Pt-Au compound PtAu (P6_3/mmc) by DFT-PBEsol → cell volume 63.89 Å³, number of formula units Z 2
magnesium cadmium mercury telluride (Mg2Cd3HgTe6) (P3m1) by PET-OMat-S (machine-learned potential) → cell volume (Z = 1) 429.9 Å³
titanium molybdenum boride (Ti3MoB4) (Pm) by DFT (r2SCAN) → unit cell volume 83.28 Å³, number of atoms in the cell 8
Sc2CoMoO6 (C2/m) by DFT-PBE (remark: doubtful) → unit-cell volume (20 atoms) 234.7 Å³
Zr-Mo-Pd compound Zr2MoPd (P4/mmm) by revTPSS → unit cell volume (Z = 1) 72.76 Å³, volume per atom 18.19 Å³
Hf4NbN5 (R-3m) by DFT (r2SCAN) → cell volume (hexagonal axes) 348.0 Å³, number of atoms in the cell 30
calcium cadmium germanide (CaCdGe) (P4/nmm) by r2SCAN+D3(BJ)-ATM → cell volume 140.0 Å³, number of atoms in the cell 6
Ga4As3N (P-43m) by DFT (r2SCAN) → cell volume 155.2 Å³, number of formula units Z 1
BaVN2 (Cmce) by DFT (r2SCAN) → cell volume (Z = 8) 528.6 Å³
MoSTe (R3m) by PBE+D3(BJ) → unit cell volume (hexagonal axes) 180.4 Å³, number of atoms in the cell 9
InBPAs (Pmm2) by DFT (LDA) → unit-cell volume (Z = 1) 72.79 Å³
La-Ru compound LaRu (Pm-3m) by DFT (r2SCAN) → volume of the unit cell 44.78 Å³, number of atoms in the cell 2, volume per atom 22.39 Å³
In6Ga2TeSe7 (Cm) by r2SCAN+D3(BJ) → unit-cell volume (32 atoms) 933.3 Å³
copper indium fluoride (CuInF6) (R-3) by DFT (r2SCAN) → conventional cell volume (hexagonal axes) 299.0 Å³, number of atoms in the cell 24
Ga2TeS2 (I4_1md) by r2SCAN+rVV10 → volume of the unit cell (20 atoms) 507.0 Å³
scandium hafnium germanide (Sc5Hf5Ge6) (Amm2) by DFT (r2SCAN) → unit cell volume (32 atoms) 614.1 Å³
cesium gold telluride (Cs3AuTe) (P6_3/mmc) by r2SCAN+D3(BJ) → unit cell volume 610.4 Å³, number of formula units Z 2
Ga2NP (P3m1) by DFT-PBEsol → unit cell volume (Z = 1) 62.08 Å³
Tl2TeCl4Br2 (I4/m) by PET-OMat-S (machine-learned potential) → cell volume V (18 atoms) 601.5 Å³
Ta-Nb-Pd compound TaNbPd2 (P4/mmm) by hybrid DFT (HSE06) → volume of the conventional unit cell 63.83 Å³, number of formula units Z 1
BaZn(BO3)F (P-6) by DFT-PBEsol → volume of the unit cell (Z = 1) 93.94 Å³, volume per atom 13.42 Å³
Ba-Cd-Tl compound BaCd2Tl2 (I4/mmm) by DFT (r2SCAN) → volume of the unit cell 302.5 Å³, number of formula units Z 2
Ca-Zn-In compound Ca2Zn2In (Immm) by DFT-PBEsol → unit-cell volume 235.0 Å³, number of atoms in the cell 10, volume per atom 23.50 Å³
Ge4SSeTe2 (Pm) by rev-vdW-DF2 → unit cell volume 203.3 Å³, number of formula units Z 1, volume per atom 25.41 Å³
cadmium titanium oxide (CdTiO3) (P-31c) by DFT (r2SCAN) → unit cell volume 237.8 Å³, number of formula units Z 4, volume per atom 11.89 Å³
strontium chromium oxide (SrCr2O5) (P2_1/m) by MACE-MPA-0 (machine-learned potential) (remark: doubtful: it relaxed to a cell whose proportions differ from the given one's by over 8%) → conventional cell volume (Z = 2) 224.6 Å³, volume per atom 14.04 Å³
Pt4Sn3SiS4 (P1) by PET-MAD-S 1.6 (machine-learned potential) → unit-cell volume 225.5 Å³, number of atoms in the cell 12
Nb-Fe compound NbFe3 (Fm-3m) by DFT-PBEsol → volume of the conventional unit cell (16 atoms) 198.5 Å³
Al2AsSb (P-4m2) by SCAN → volume of the conventional unit cell 103.4 Å³, number of formula units Z 1, volume per atom 25.86 Å³
Ta3WCr8 (P3m1) by DFT (r2SCAN) → conventional cell volume 161.8 Å³, number of formula units Z 1
CaMoO3(SeO3) (P3) by r2SCAN+U → conventional cell volume (9 atoms) 123.7 Å³
Ti-Pt-Al compound Ti3Pt3Al2 (P6_3/mcm) by DFT (r2SCAN) → unit cell volume 252.8 Å³, number of atoms in the cell 16, volume per atom 15.80 Å³